Computed values

formula, space group, system, theory, result, measured
CsRbK2Cl4, P2/m, -, HSE06+BSE, lowest direct exciton binding energy 1.093 eV; optical gap (lowest bright exciton) 5.104 eV; absorption edge at α = 10 μm⁻¹ 4.910 eV; optical reflectance for 589 nm light 6.674 %; index of refraction at 589 nm 1.697, -
gamma-triphosphorus pentanitride, Imm2, P = 8 GPa, HSE06+BSE, lowest direct exciton binding energy 0.490 eV; refractive index at 589 nm including excitonic effects 2.309, -
thiourea (CH4N2S), P21/c, P = 8 GPa, HSE06+BSE, lowest direct exciton binding energy 1.429 eV; refractive index at 589 nm including excitonic effects 1.983, "CH4N2S (P21/c) at ambient pressure: refractive index = 1.546 (at 589 nm, least principal value, 298 K)"
Li2AgF3, P-3m1, P = 6 GPa, HSE06+BSE, lowest direct exciton binding energy 1.751 eV; optical gap (lowest bright exciton) 3.488 eV, -
HfTi3O8, P422, constrained to the HfZr3O8 lattice, HSE06+BSE, lowest direct exciton binding energy 0.415 eV; optical gap (lowest bright exciton) 2.896 eV; optical reflectance for 589 nm light 20.73 %; index of refraction at 589 nm 2.672, -
C8H8OS2, P-1, (001) plane strained biaxially by +1.5%, G0W0+BSE, lowest direct exciton binding energy 1.194 eV; optical gap (lowest bright exciton) 2.924 eV; refractive index at 589 nm including excitonic effects 1.930, -
Mg2PN3, Cmc21, uniaxially strained by -1.2% along [010], HSE06+BSE, lowest direct exciton binding energy 0.558 eV; refractive index at 589 nm including excitonic effects 2.104, -
carbon diselenide (CSe2), Pbcn, -, HSE06+BSE, lowest direct exciton binding energy 1.937 eV, -
Hf3SnO8, P-43m, -, HSE06+BSE, lowest direct exciton binding energy 0.523 eV; optical gap (lowest bright exciton) 5.349 eV; refractive index at 589 nm including excitonic effects 2.176, -
C4H6N2Te2Ge, Pmmn, P = 1 GPa, G0W0+BSE, lowest direct exciton binding energy 1.199 eV; optical gap (lowest bright exciton) 3.726 eV; refractive index at 589 nm including excitonic effects 1.899, -
krypton (Kr), Fm-3m, P = 3 GPa, HSE06+BSE, lowest direct exciton binding energy 1.065 eV; optical gap (lowest bright exciton) 7.874 eV; refractive index at 589 nm including excitonic effects 1.661, "Kr (fcc, Fm-3m) at ambient pressure: exciton binding energy = 1.53 eV (Wannier series Rydberg, fitted for n >= 2); Kr (solid, Fm-3m) at ambient pressure: refractive index = 1.346 (at 546.1 nm, solid at the triple point)"
Cu2CrSe4, P-42m, "2D slab, 1L", HSE06+BSE, lowest direct exciton binding energy 0.769 eV; optical gap (lowest bright exciton) 1.069 eV, -